First-principles data

[DFT-r2SCAN] Ba4Zn3Si (Pmm2): formation energy relative to the convex hull = 52 meV per atom, energy of cohesion = 2.40 eV/atom, DOS at EF = 0.69 per eV per atom, Sommerfeld parameter γ from the bare DOS at EF = 12.96 mJ/(mol K²), crystal density = 4.75 g/cm3
[DFT-r2SCAN] TiFeNi2 (P4/mmm): formation energy relative to the convex hull = 68 meV per atom, energy of cohesion = 4.96 eV/atom, DOS at EF = 0.39 per eV per atom, Sommerfeld parameter γ from the bare DOS at EF = 3.64 mJ/(mol K²), crystal density = 7.80 g/cm3
[DFT-r2SCAN] VW3P8 (Cm): formation energy relative to the convex hull = 22 meV per atom, energy of cohesion = 5.10 eV/atom, DOS at EF = 0.25 per eV per atom, Sommerfeld parameter γ from the bare DOS at EF = 7.1 mJ/(mol K²), crystal density = 8.13 g/cm3, heat of formation with spin-orbit effects included = -0.442 eV/atom
[DFT-r2SCAN] Zr2Zn15Al2 (R-3m): formation energy relative to the convex hull = 43 meV per atom, energy of cohesion = 2.31 eV/atom, DOS at EF = 0.26 per eV per atom, Sommerfeld parameter γ from the bare DOS at EF = 11.6 mJ/(mol K²), crystal density = 7.14 g/cm3
[DFT-r2SCAN] Fe3GeN (P-4m2): formation energy relative to the convex hull = 115 meV per atom, energy of cohesion = 4.52 eV/atom, DOS at EF = 0.46 per eV per atom, Sommerfeld parameter γ from the bare DOS at EF = 5.40 mJ/(mol K²), crystal density = 7.35 g/cm3
[r²SCAN+rVV10] Rb4Ce3ThS8 (R-3m): formation energy relative to the convex hull = 17 meV per atom, energy of cohesion = 5.03 eV/atom, DOS at EF = 0.64 per eV per atom, Sommerfeld parameter γ from the bare DOS at EF = 24.2 mJ/(mol K²), crystal density = 4.43 g/cm3, heat of formation with spin-orbit effects included = -2.074 eV/atom
[DFT-r2SCAN] SrAu10Bi (Pmmm): formation energy relative to the convex hull = 30 meV per atom, energy of cohesion = 3.41 eV/atom, DOS at EF = 0.32 per eV per atom, Sommerfeld parameter γ from the bare DOS at EF = 9.1 mJ/(mol K²), crystal density = 14.9 g/cm3, heat of formation with spin-orbit effects included = -0.219 eV/atom
[r²SCAN+rVV10] BaSc2P2 (P-3m1): formation energy relative to the convex hull = 97 meV per atom, energy of cohesion = 4.84 eV/atom, DOS at EF = 0.53 per eV per atom, Sommerfeld parameter γ from the bare DOS at EF = 6.20 mJ/(mol K²), crystal density = 3.73 g/cm3